DFT results

At the HSE06 + SOC level, CaPtP (Pmc2_1) shows an undoped c-axis Seebeck coefficient at 300 K of 97 uV/K, an undoped c-axis Seebeck coefficient at 600 K of 113 uV/K and an undoped c-axis Seebeck coefficient at 900 K of 119 uV/K. At the r²SCAN + SOC level, monoclinic As2Se3 (P21/c) shows an intrinsic Seebeck coefficient along the direction of highest electrical conductivity at 900 K of 438 uV/K, an intrinsic thermopower along the second most conductive direction at 900 K of -383 uV/K and a thermoelectric power of the undoped crystal along its least conducting principal axis at 900 K of -470 uV/K. According to r²SCAN + SOC, Ge2TeS (P2_1/m) (remark: The undoped crystal's own electrons and holes change the coefficient by 10 μV/K or more up to 10¹⁸ per cm³ at 600 K and up to 10¹⁹ at 900 K, and the second set's often at heavier doping and lower temperature too. Those values hang on the gap, and on giving electrons and holes the same relaxation time. r2SCAN usually makes a gap too narrow. HSE06 gives these bands a gap of 0.83 eV) has an intrinsic Seebeck coefficient along the direction of highest electrical conductivity at 600 K of 147 uV/K, an intrinsic Seebeck coefficient along the direction of highest electrical conductivity at 900 K of 152 uV/K, an intrinsic thermopower along the second most conductive direction at 300 K of 788 uV/K, an intrinsic thermopower along the second most conductive direction at 600 K of 367 uV/K and an intrinsic thermopower along the second most conductive direction at 900 K of 185 uV/K. According to r²SCAN + SOC, Ga3AlP4 (I-42m) has a Seebeck coefficient along a at zero doping and T = 900 K of -77 uV/K and an undoped c-axis Seebeck coefficient at 900 K of -54 uV/K. According to r²SCAN + SOC, Cu2HgSnS4 (I-42m) (remark: The undoped crystal's own electrons and holes change the coefficient by 10 μV/K or more up to 10¹⁹ per cm³ at 300 K, up to 10²⁰ at 600 K and up to 10²⁰ at 900 K, and the second set's often at heavier doping and lower temperature too. Those values, of which some even have their sign reversed, hang on the gap, and on giving electrons and holes the same relaxation time. r2SCAN usually makes a gap too narrow. HSE06 gives these bands a gap of 0.70 eV) has a thermoelectric power of the undoped crystal at 300 K of -67 uV/K, a thermoelectric power of the undoped crystal at 600 K of -51 uV/K and a thermoelectric power of the undoped crystal at 900 K of -46 uV/K. At the HSE06 + SOC level, Bi6GeTe10 (R-3m) shows a Seebeck coefficient along a at zero doping and T = 300 K of -35 uV/K, a Seebeck coefficient along a at zero doping and T = 600 K of -14 uV/K and a Seebeck coefficient along a at zero doping and T = 900 K of -26 uV/K. At the HSE06 + SOC level, InGaAlSb3 (Imm2) shows a Seebeck coefficient along a at zero doping and T = 600 K of -463 uV/K, a Seebeck coefficient along a at zero doping and T = 900 K of -343 uV/K, a S_b (undoped, 600 K) of -380 uV/K, a S_b (undoped, 900 K) of -258 uV/K, an undoped c-axis Seebeck coefficient at 600 K of -339 uV/K and an undoped c-axis Seebeck coefficient at 900 K of -193 uV/K. According to r²SCAN + SOC, Hf2Pt2GaSb (I-42d) (remark: The undoped crystal's own electrons and holes change the coefficient by 10 μV/K or more up to 10¹⁸ per cm³ at 900 K, and the second set's often at heavier doping and lower temperature too. Those values hang on the gap, and on giving electrons and holes the same relaxation time. HSE06 gives these bands a gap of 1.20 eV) has a Seebeck coefficient along a at zero doping and T = 600 K of 16 uV/K, a Seebeck coefficient along a at zero doping and T = 900 K of -32 uV/K, an undoped c-axis Seebeck coefficient at 600 K of 73 uV/K and an undoped c-axis Seebeck coefficient at 900 K of 40 uV/K. At the r²SCAN + SOC level, SrIn (Fdd2) (remark: The undoped crystal's own electrons and holes change the coefficient by 10 μV/K or more up to 10²⁰ per cm³ at 300 K, up to 10²¹ at 600 K and up to 10²¹ at 900 K, and the second set's often at heavier doping and lower temperature too. Those values, of which some even have their sign reversed, hang on the overlap, and on giving electrons and holes the same relaxation time. r2SCAN can close a real gap. HSE06 gives these bands no gap) shows a thermoelectric power of the undoped crystal at 300 K of -39 uV/K, a thermoelectric power of the undoped crystal at 600 K of -65 uV/K and a thermoelectric power of the undoped crystal at 900 K of -70 uV/K. At the r²SCAN + SOC level, InMo3Se3 (P6_3/m) (remark: The undoped crystal's own electrons and holes change the coefficient by 10 μV/K or more up to 10²⁰ per cm³ at 300 K, up to 10²⁰ at 600 K and up to 10²⁰ at 900 K, and the second set's often at heavier doping and lower temperature too. Those values, of which some even have their sign reversed, hang on the overlap, and on giving electrons and holes the same relaxation time. r2SCAN can close a real gap. HSE06 gives these bands no gap) shows a Seebeck coefficient along a at zero doping and T = 300 K of -3 uV/K, a Seebeck coefficient along a at zero doping and T = 600 K of -34 uV/K, a Seebeck coefficient along a at zero doping and T = 900 K of -103 uV/K and an undoped c-axis Seebeck coefficient at 900 K of -2 uV/K. According to r²SCAN + SOC, W2MoTe4Se2 (P3m1) (remark: The undoped crystal's own electrons and holes change the coefficient by 10 μV/K or more up to 10¹⁸ per cm³ at 300 K, up to 10¹⁹ at 600 K and up to 10²⁰ at 900 K, and the second set's often at heavier doping and lower temperature too. Those values, of which some even have their sign reversed, hang on the gap, and on giving electrons and holes the same relaxation time. r2SCAN usually makes a gap too narrow. HSE06 gives these bands a gap of 0.38 eV) has a thermoelectric power of the undoped crystal at 300 K of -87 uV/K, a thermoelectric power of the undoped crystal at 600 K of -90 uV/K and a thermoelectric power of the undoped crystal at 900 K of -98 uV/K. According to r²SCAN + SOC, strontium disulfide (I4/mcm) has an undoped c-axis Seebeck coefficient at 900 K of -211 uV/K. According to HSE06 + SOC, Bi2PdO4 (P4/ncc) has a thermoelectric power of the undoped crystal at 900 K of -53 uV/K. According to r²SCAN + SOC, alpha-titanium aluminum carbide 312 (remark: The undoped crystal's own electrons and holes change the coefficient by 10 μV/K or more up to 10²¹ per cm³ at 300 K, up to 10²¹ at 600 K and up to 10²¹ at 900 K, and the second set's often at heavier doping and lower temperature too. Those values hang on the overlap, and on giving electrons and holes the same relaxation time. r2SCAN can close a real gap. HSE06 gives these bands no gap) has a Seebeck coefficient along a at zero doping and T = 300 K of 14 uV/K, a Seebeck coefficient along a at zero doping and T = 600 K of 21 uV/K and a Seebeck coefficient along a at zero doping and T = 900 K of 26 uV/K. At the r²SCAN + SOC level, Ba3Mg2Sb4 (C2/m) (remark: The undoped crystal's own electrons and holes change the coefficient by 10 μV/K or more up to 10²⁰ per cm³ at 300 K, up to 10²⁰ at 600 K and up to 10²⁰ at 900 K, and the second set's often at heavier doping and lower temperature too. Those values, of which some even have their sign reversed, hang on the overlap, and on giving electrons and holes the same relaxation time. r2SCAN can close a real gap. HSE06 gives these bands no gap) shows a thermoelectric power of the undoped crystal at 300 K of -15 uV/K, a thermoelectric power of the undoped crystal at 600 K of -21 uV/K and a thermoelectric power of the undoped crystal at 900 K of -28 uV/K. At the HSE06 + SOC level, monoclinic lanthanum disulfide shows a thermoelectric power of the undoped crystal at 900 K of -103 uV/K.